{"compound": "InNaSe2", "space_group": "R-3m", "method": "r2SCAN meta-GGA", "NN In–Se separation [angstrom]": 2.78, "NN Na–Se separation [angstrom]": 3.01}